First-principles data

Formula & Symmetry & Case & Theory & Remark & Result \\
\hline
C30H26N4S4 & P-1 & - & r2SCAN + spin-orbit coupling & - & spin-orbit-induced spin splitting in the valence band 0.00 meV; spin-splitting coefficient α$_{VB}$ 0.00 eV Å; conduction-band spin splitting 0.00 meV; spin-splitting coefficient α for conduction electrons 0.00 eV Å \\
α-As2Te3 & C2/m & - & revPBE & it relaxed far from the starting structure; from a calculation that gave no moduli & second-order elastic constant C$_{11}$ 0.2 GPa; second-order elastic constant C$_{12}$ 0.2 GPa; second-order elastic constant C$_{13}$ 0.2 GPa; second-order elastic constant C$_{33}$ 13.8 GPa; second-order elastic constant C$_{44}$ 14.3 GPa; second-order elastic constant C$_{66}$ 0.1 GPa \\
CsNp$_{2}$F$_{8}$ & C2/m & - & r2SCAN+U & - & plasma energy ħω_p 0.33 eV; Fermi velocity v$_{F}$ (rms) 0.28 ×10⁵ m/s; λ × ρ$_{0}$ 134 ×10⁻¹⁶ Ω m²; smallest principal plasma frequency 0.29 eV; maximum Drude plasma frequency 0.36 eV; ρλ along the most favorable axis 109 ×10⁻¹⁶ Ω m² \\
a-La$_{2}$Hf$_{2}$O$_{7}$ & - & H interstitial defect, mean over sites & HSE06 hybrid DFT & this method failed its lab check; a learned potential made the glass; only 3 of 6 sites gave a value & effective correlation energy U_eff at q = 0 -2.90 eV \\
MgScAlHfO$_{6}$ & R3 & - & r2SCAN meta-GGA & - & incompressibility 193 GPa \\
K$_{2}$ScH$_{5}$ & P4/mmm & on the lattice of K2AlH5 & HSE06 hybrid DFT & - & calculated minimum direct band gap 3.336 eV \\
amorphous Ni$_{4}$Al alloy & - & - & r2SCAN meta-GGA & a learned potential made the glass; some cells are partly ordered & isochoric specific heat capacity from harmonic phonons at 500 K 0.459 J/(g K); isochoric specific heat capacity from harmonic phonons at 600 K 0.465 J/(g K) \\
YNi2 & P6/mmm & - & r2SCAN meta-GGA & - & first-neighbor distance r(Ni–Ni) 2.27 angstrom; nearest-neighbour Y–Ni distance 2.97 angstrom \\
TaFeOsAl & F$\bar{4}$3m & 189Os Mössbauer parameters & r2SCAN meta-GGA & - & Os Mössbauer isomer shift with respect to the ¹⁸⁹Ir source -0.59 mm/s; quadrupole coupling eQV_zz at the Os site 0.00 mm/s \\
Sb$_{2}$AsTe & R$\bar{3}$m & - & r2SCAN+rVV10 & - & imaginary part of the dielectric constant due to interband transitions at 3 eV 3.4; imaginary part of the dielectric constant due to interband transitions at 5 eV 1.4 \\
Y$_{2}$ScRhAl$_{3}$Ge$_{2}$ & Amm2 & - & r2SCAN meta-GGA & - & reflectance at a wavelength of 450 nm 51 %; reflectance at a wavelength of 550 nm 48 %; reflectance at a wavelength of 633 nm 49 %; reflectance at a wavelength of 650 nm 48 % \\
Zr$_{3}$Ni$_{7}$P$_{4}$ & C2/m & - & r2SCAN meta-GGA & - & real part of the dielectric function at 633 nm 6.0; imaginary dielectric function ε$_{2}$(633 nm) 21 \\
tungsten disulfide monolayer/rhodium(100) interface & - & - & r2SCAN+rVV10 & - & unrelaxed interfacial cleavage energy 1.690 J/m^2; equilibrium interlayer distance d$_{eq}$ 2.208 angstrom; work function Φ of the contact 5.203 eV; VL shift on addition of the two-dimensional layer -0.458 eV \\
AgTe$_{2}$ & P6$_{3}$/mmc & - & r2SCAN+rVV10 & - & density of electronic states at ε$_{F}$ 0.46 per eV per atom \\
BaCrThN$_{4}$ & P2$_{1}$/m & - & r2SCAN meta-GGA & - & cell volume per atom 17 Å³ per atom \\
Ca$_{3}$W$_{2}$N$_{6}$ & I4/mmm & - & PET-OMat-S (machine-learned potential) & - & ΔH$_{f}$ -1.0 eV/atom \\